Computed values

* SrCoO3 in Cmc21: r²SCAN+U rigidity modulus 79.6 GPa, elastic modulus (E) 198 GPa, Poisson's ratio ν 0.24, theoretical density 5.66 g/cm3, modulus of hydrostatic compression 128 GPa, universal anisotropic index 0.04 [measured: SrCoO3 (perovskite, Pm-3m): density = 5.605 g/cm³ (from unit-cell volume)]
* Ba3Zn2Ga2 in C2/m: r²SCAN rigidity modulus 8.4 GPa, elastic modulus (E) 22.5 GPa, Poisson's ratio ν 0.35, theoretical density 5.00 g/cm3, modulus of hydrostatic compression 23.0 GPa, universal anisotropic index 2.3
* MgZn2Se3 in Cc: r²SCAN+rVV10 rigidity modulus 24 GPa, elastic modulus (E) 64 GPa
* RbAuC2 in P4/mmm: r²SCAN rigidity modulus 17.1 GPa, elastic modulus (E) 44.3 GPa, Poisson's ratio ν 0.30, theoretical density 4.86 g/cm3, modulus of hydrostatic compression 19.8 GPa, universal anisotropic index 68
* Mg14MnVO16 in P4/mmm: r²SCAN+U rigidity modulus 127 GPa, elastic modulus (E) 304 GPa, Poisson's ratio ν 0.20, theoretical density 3.84 g/cm3, modulus of hydrostatic compression 167 GPa, universal anisotropic index 0.09
* CoW(PO4)2 in P21/m: r²SCAN+U rigidity modulus 37.1 GPa, elastic modulus (E) 91.9 GPa, Poisson's ratio ν 0.24, theoretical density 5.05 g/cm3, modulus of hydrostatic compression 56.8 GPa, universal anisotropic index 0.86
* FeOSe in P21/c: r²SCAN rigidity modulus 43.3 GPa, elastic modulus (E) 112 GPa, Poisson's ratio ν 0.30, theoretical density 5.87 g/cm3, modulus of hydrostatic compression 89.2 GPa, universal anisotropic index 0.45
* La4SiAsS2 in P2/m: r²SCAN+rVV10 rigidity modulus 42.9 GPa, elastic modulus (E) 108 GPa, Poisson's ratio ν 0.25, theoretical density 5.41 g/cm3, modulus of hydrostatic compression 72.9 GPa, universal anisotropic index 1.1
* Na2FeCl4 in Pbam: r²SCAN+U rigidity modulus 14.5 GPa, elastic modulus (E) 37.8 GPa, Poisson's ratio ν 0.30, theoretical density 2.63 g/cm3, modulus of hydrostatic compression 31.1 GPa, universal anisotropic index 0.34
* RbScHBP2O9 in P-1: r²SCAN rigidity modulus 35 GPa, elastic modulus (E) 89 GPa
* SrLa2Si2 in P4/mbm: r²SCAN rigidity modulus 34.7 GPa, elastic modulus (E) 85.5 GPa, Poisson's ratio ν 0.23, theoretical density 4.80 g/cm3, modulus of hydrostatic compression 53.2 GPa, universal anisotropic index 0.24
* cubic antiperovskite Sr3SiO in Pm-3m: r²SCAN+rVV10 rigidity modulus 43.5 GPa, elastic modulus (E) 103 GPa, Poisson's ratio ν 0.18, theoretical density 4.04 g/cm3, modulus of hydrostatic compression 54.4 GPa, universal anisotropic index 0.02
* FrP3O8 in P-3: r²SCAN rigidity modulus 41.4 GPa, elastic modulus (E) 98.1 GPa, Poisson's ratio ν 0.19, theoretical density 4.32 g/cm3, modulus of hydrostatic compression 48.8 GPa, universal anisotropic index 1.3
* Ba5In in C2/m: r²SCAN rigidity modulus 7.2 GPa, elastic modulus (E) 17.4 GPa, Poisson's ratio ν 0.21, theoretical density 3.88 g/cm3, modulus of hydrostatic compression 9.6 GPa, universal anisotropic index 0.53
* Na3InS3 in C2/c: r²SCAN rigidity modulus 12 GPa, elastic modulus (E) 31 GPa
* Li2AgAsS4 in I-42m: r²SCAN rigidity modulus 15 GPa, elastic modulus (E) 40 GPa
* Ti3ON3 in I-43m: r²SCAN rigidity modulus 125 GPa, elastic modulus (E) 304 GPa
* NaScP2S6 in Fdd2: r²SCAN rigidity modulus 9 GPa, elastic modulus (E) 24 GPa
* pentacopper silicide in Amm2: r²SCAN rigidity modulus 47.1 GPa, elastic modulus (E) 129 GPa, Poisson's ratio ν 0.37, theoretical density 8.25 g/cm3, modulus of hydrostatic compression 161 GPa, universal anisotropic index 1.2 [measured: Cu5Si (γ, β-Mn type, P4132): density = 7.94 g/cm³]
* BeThO3 in Pm-3m: r²SCAN rigidity modulus 153 GPa, elastic modulus (E) 381 GPa
* ZrSeS in P21/m: r²SCAN+rVV10 rigidity modulus 24 GPa, elastic modulus (E) 58 GPa
* LuZrSb in I4/mmm: r²SCAN rigidity modulus 42.6 GPa, elastic modulus (E) 110 GPa, Poisson's ratio ν 0.29, theoretical density 8.81 g/cm3, modulus of hydrostatic compression 85.8 GPa, universal anisotropic index 0.64
* Ba5Ga in P4/mmm: r²SCAN rigidity modulus 7.6 GPa, elastic modulus (E) 18.8 GPa, Poisson's ratio ν 0.23, theoretical density 3.79 g/cm3, modulus of hydrostatic compression 11.7 GPa, universal anisotropic index 0.17
* Zr3Zn4In2 in C2/m: r²SCAN rigidity modulus 71.7 GPa, elastic modulus (E) 176 GPa, Poisson's ratio ν 0.23, theoretical density 7.56 g/cm3, modulus of hydrostatic compression 107 GPa, universal anisotropic index 0.16